{"compound": "La₃Au₅", "space_group": "Fdd2", "method": "r2SCAN", "La 5d orbital occupancy per atom": 2.2, "centroid of the occupied La 5d PDOS (E_F = 0) [eV]": -2.71, "La 4f orbital occupancy per atom": 0.2, "centroid of the occupied La 4f PDOS (E_F = 0) [eV]": -2.53, "Au 5d orbital occupancy per atom": 9.6, "centroid of the occupied Au 5d PDOS (E_F = 0) [eV]": -4.93}
{"compound": "Fr₂CrH₄F₁₀", "space_group": "P2₁/c", "method": "r²SCAN+U", "Cr 3d orbital occupancy per atom": 3.7, "centroid of the occupied Cr 3d PDOS (E_VBM = 0) [eV]": -3.18, "H 1s orbital occupancy per atom": 0.3, "centroid of the occupied H 1s PDOS (E_VBM = 0) [eV]": -6.38, "F 2p orbital occupancy per atom": 5.6, "centroid of the occupied F 2p PDOS (E_VBM = 0) [eV]": -2.91}
{"compound": "K₃Li₂F₇", "space_group": "P2/m", "method": "r2SCAN", "K 3p orbital occupancy per atom": 6.0, "centroid of the occupied K 3p PDOS (E_F = 0) [eV]": -9.84, "F 2p orbital occupancy per atom": 5.6, "centroid of the occupied F 2p PDOS (E_F = 0) [eV]": -1.48}
{"compound": "Ni₆GaAl₅", "space_group": "Cmmm", "method": "r2SCAN", "Al 3p orbital occupancy per atom": 2.4, "centroid of the occupied Al 3p PDOS (E_F = 0) [eV]": -4.63}
{"compound": "Rb₅SiO₄(OH)", "space_group": "C2/m", "method": "r2SCAN", "Rb 4p orbital occupancy per atom": 6.0, "centroid of the occupied Rb 4p PDOS (E_VBM = 0) [eV]": -10.20, "H 1s orbital occupancy per atom": 0.3, "centroid of the occupied H 1s PDOS (E_VBM = 0) [eV]": -5.20, "Si 3p orbital occupancy per atom": 0.9, "centroid of the occupied Si 3p PDOS (E_VBM = 0) [eV]": -2.89}
{"compound": "NaGaTeSe", "space_group": "Cc", "method": "r²SCAN+rVV10", "Ga 4s orbital occupancy per atom": 1.1, "centroid of the occupied Ga 4s PDOS (E_VBM = 0) [eV]": -6.83, "Ga 4p orbital occupancy per atom": 1.8, "Te 5s orbital occupancy per atom": 1.7, "centroid of the occupied Te 5s PDOS (E_VBM = 0) [eV]": -10.36, "Te 5p orbital occupancy per atom": 4.6}
{"compound": "C₈H₁₃ClN₂O₄Pd", "space_group": "P2₁/m", "method": "r²SCAN+rVV10", "C 2p orbital occupancy per atom": 2.9, "centroid of the occupied C 2p PDOS (E_VBM = 0) [eV]": -4.63, "O 2p orbital occupancy per atom": 4.7, "centroid of the occupied O 2p PDOS (E_VBM = 0) [eV]": -3.15, "Cl 3p orbital occupancy per atom": 1.4, "centroid of the occupied Cl 3p PDOS (E_VBM = 0) [eV]": -7.71}
{"compound": "Cs₃Hf₂P₅S₁₈", "space_group": "Cc", "method": "r²SCAN+rVV10", "Cs 5p orbital occupancy per atom": 6.0, "centroid of the occupied Cs 5p PDOS (E_VBM = 0) [eV]": -7.25, "Hf 5d orbital occupancy per atom": 2.6, "P 3p orbital occupancy per atom": 2.8, "S 3p orbital occupancy per atom": 4.6, "centroid of the occupied S 3p PDOS (E_VBM = 0) [eV]": -2.20}
{"compound": "PdAgAuAl", "space_group": "P4mm", "method": "r2SCAN", "Pd 4d orbital occupancy per atom": 9.4, "centroid of the occupied Pd 4d PDOS (E_F = 0) [eV]": -3.49, "Ag 4d orbital occupancy per atom": 9.9, "centroid of the occupied Ag 4d PDOS (E_F = 0) [eV]": -4.53, "Au 5d orbital occupancy per atom": 9.7, "centroid of the occupied Au 5d PDOS (E_F = 0) [eV]": -5.28}
{"compound": "Pd₂AuZn₉", "space_group": "P4/mmm", "method": "r2SCAN", "Pd 4d orbital occupancy per atom": 9.6, "centroid of the occupied Pd 4d PDOS (E_F = 0) [eV]": -3.64, "Au 5d orbital occupancy per atom": 9.8, "centroid of the occupied Au 5d PDOS (E_F = 0) [eV]": -5.55, "Zn 3d orbital occupancy per atom": 10, "centroid of the occupied Zn 3d PDOS (E_F = 0) [eV]": -7.91}
{"compound": "CeFe2GeO6", "space_group": "C2/m", "method": "r²SCAN+U", "Ge 4s orbital occupancy per atom": 0.6, "centroid of the occupied Ge 4s PDOS (E_VBM = 0) [eV]": -8.25, "Ge 4p orbital occupancy per atom": 0.9, "centroid of the occupied Ge 4p PDOS (E_VBM = 0) [eV]": -5.46, "O 2p orbital occupancy per atom": 4.9, "centroid of the occupied O 2p PDOS (E_VBM = 0) [eV]": -3.37}
{"compound": "BaPuTiO₆", "space_group": "P-31c", "method": "r²SCAN+U", "Ti 3d orbital occupancy per atom": 1.9, "centroid of the occupied Ti 3d PDOS (E_VBM = 0) [eV]": -3.51, "O 2p orbital occupancy per atom": 4.7, "centroid of the occupied O 2p PDOS (E_VBM = 0) [eV]": -2.78}
{"compound": "CsGaTe2", "space_group": "C2/c", "method": "r²SCAN+rVV10", "Cs 5p orbital occupancy per atom": 6.0, "centroid of the occupied Cs 5p PDOS (E_VBM = 0) [eV]": -8.48, "Ga 4s orbital occupancy per atom": 1.1, "centroid of the occupied Ga 4s PDOS (E_VBM = 0) [eV]": -6.62, "Ga 4p orbital occupancy per atom": 1.9, "Te 5s orbital occupancy per atom": 1.7}
{"compound": "Cs₂Rb₂Sb₂O₅", "space_group": "Cm", "method": "r²SCAN+rVV10", "Cs 5p orbital occupancy per atom": 5.9, "centroid of the occupied Cs 5p PDOS (E_VBM = 0) [eV]": -7.45, "Rb 4p orbital occupancy per atom": 6.0, "centroid of the occupied Rb 4p PDOS (E_VBM = 0) [eV]": -10.08, "Sb 5s orbital occupancy per atom": 1.3, "centroid of the occupied Sb 5s PDOS (E_VBM = 0) [eV]": -6.26}
{"compound": "La2NiRuB2N2", "space_group": "P-4m2", "method": "r2SCAN", "Ru 4d orbital occupancy per atom": 7.3, "centroid of the occupied Ru 4d PDOS (E_F = 0) [eV]": -2.53, "B 2p orbital occupancy per atom": 2.1, "centroid of the occupied B 2p PDOS (E_F = 0) [eV]": -4.19, "N 2p orbital occupancy per atom": 3.9, "centroid of the occupied N 2p PDOS (E_F = 0) [eV]": -3.83}
{"compound": "NaErO₂", "space_group": "C2/c", "method": "r2SCAN", "Er 5d orbital occupancy per atom": 1.3, "centroid of the occupied Er 5d PDOS (E_VBM = 0) [eV]": -1.84, "O 2p orbital occupancy per atom": 5.0, "centroid of the occupied O 2p PDOS (E_VBM = 0) [eV]": -1.22}
{"compound": "Zr3Co2In2", "space_group": "Cmmm", "method": "r2SCAN", "In 5p orbital occupancy per atom": 2.3, "centroid of the occupied In 5p PDOS (E_F = 0) [eV]": -2.73}
{"compound": "Mg₆PtSn₂", "space_group": "Immm", "method": "r2SCAN", "Pt 5d orbital occupancy per atom": 9.6, "centroid of the occupied Pt 5d PDOS (E_F = 0) [eV]": -3.21, "Sn 5s orbital occupancy per atom": 1.7, "centroid of the occupied Sn 5s PDOS (E_F = 0) [eV]": -7.50, "Sn 5p orbital occupancy per atom": 4.4, "centroid of the occupied Sn 5p PDOS (E_F = 0) [eV]": -2.16}
{"compound": "TlAg₂InTe₄", "space_group": "I-4", "method": "r²SCAN+rVV10", "Tl 6s orbital occupancy per atom": 1.4, "centroid of the occupied Tl 6s PDOS (E_VBM = 0) [eV]": -6.80, "Tl 6p orbital occupancy per atom": 1.6, "Ag 4d orbital occupancy per atom": 9.9, "centroid of the occupied Ag 4d PDOS (E_VBM = 0) [eV]": -3.97, "In 5s orbital occupancy per atom": 1.1}
{"compound": "Ba2CaIr3O12", "space_group": "C2/m", "method": "r2SCAN", "Ba 5p orbital occupancy per atom": 5.9, "centroid of the occupied Ba 5p PDOS (E_F = 0) [eV]": -11.73, "Ir 5d orbital occupancy per atom": 6.1, "centroid of the occupied Ir 5d PDOS (E_F = 0) [eV]": -4.88, "O 2p orbital occupancy per atom": 4.9, "centroid of the occupied O 2p PDOS (E_F = 0) [eV]": -3.36}
{"compound": "Mn₄ZnInC₂", "space_group": "P-6m2", "method": "r2SCAN", "Mn 3d orbital occupancy per atom": 5.6, "centroid of the occupied Mn 3d PDOS (E_F = 0) [eV]": -2.94, "Zn 3d orbital occupancy per atom": 10, "centroid of the occupied Zn 3d PDOS (E_F = 0) [eV]": -7.16, "In 5s orbital occupancy per atom": 1.1, "centroid of the occupied In 5s PDOS (E_F = 0) [eV]": -6.55}
{"compound": "La5Ga2Te2", "space_group": "Cmce", "method": "r²SCAN+rVV10", "La 5d orbital occupancy per atom": 2.1, "centroid of the occupied La 5d PDOS (E_F = 0) [eV]": -1.86, "La 4f orbital occupancy per atom": 0.1, "centroid of the occupied La 4f PDOS (E_F = 0) [eV]": -1.51, "Ga 4s orbital occupancy per atom": 1.1, "centroid of the occupied Ga 4s PDOS (E_F = 0) [eV]": -5.72}
{"compound": "Sc₄Pd₃Ge", "space_group": "R-3m", "method": "r2SCAN", "Ge 4p orbital occupancy per atom": 3.4, "centroid of the occupied Ge 4p PDOS (E_F = 0) [eV]": -2.99}
{"compound": "Tl₂ReF₆", "space_group": "P-3m1", "method": "r2SCAN", "F 2p orbital occupancy per atom": 5.6, "centroid of the occupied F 2p PDOS (E_VBM = 0) [eV]": -5.07}